DFT results

Q: What does HSE06 hybrid DFT give for ordered Mg0.25Zn0.75Se [I-42m]?
A: The calculated minimum direct band gap is 2.68 eV and the calculated band gap including spin-orbit coupling is 2.54 eV.

Task: estimate the HSE06 hybrid DFT result for Ca3In2Cl8 [C2/m].
Answer: calculated minimum direct band gap 4.75 eV and calculated band gap including spin-orbit coupling 4.69 eV